Simulation summary

| compound | symmetry | method | result |
|---|---|---|---|
| Ru6BSi2 | P-62m | HSE | unit cell volume 109.1 Å³; number of atoms in the cell 9 |
| NaNCO | R3m | GGA-PBEsol | unit-cell volume (hexagonal axes, Z = 3) 171.3 Å³ |